Calculated properties

r2SCAN meta-GGA predicts that MgCrSe₂ in #123 has a theoretical bandgap energy of 0.00 eV.
r2SCAN meta-GGA predicts that RbLiCrO₄ in #159 has a hole effective mass in the ab plane of 8.1 m₀ and a hole mass parallel to the c-axis of 2.2 m₀.
r2SCAN meta-GGA predicts that AgSbO₃ (silver metaantimonate) in #12 (temperature: 300 K) has a v_median of heat carriers along the axis of smallest κ of 2.1 km/s and a median relaxation time of heat-carrying phonons along the lowest-κ direction of 11 ps.
r2SCAN meta-GGA predicts that Al₂GeO₄(OH)₂ in #15 (remark: without LO-TO splitting) has a highest phonon wavenumber at q = 0 (without LO–TO splitting) of 3707 cm⁻¹.
r2SCAN meta-GGA predicts that NbNiRuIr in #47 has a R at λ = 450 nm of 67 %, a R at λ = 550 nm of 67 %, a R at λ = 633 nm of 64 % and a R at λ = 650 nm of 64 %.
r2SCAN with HSE06 band edges predicts that Cl_O in LiCuO in #139 (in the growth regime where the defect forms most readily) has a defect formation energy E^f for a mid-gap Fermi level of 3.03 eV.
HSE06 hybrid DFT gives RbTlCuBr4 in P-1 a theoretical bandgap energy of 1.54 eV.
r2SCAN meta-GGA predicts that Li3CaCuN2 in Imma has a number of electrons in occupied 3d states per Cu atom of 9.5, a DOS-weighted average of E − E_VBM over occupied Cu 3d states of -2.94 eV, a number of electrons in occupied 2p states per N atom of 4.8 and a DOS-weighted average of E − E_VBM over occupied N 2p states of -2.43 eV.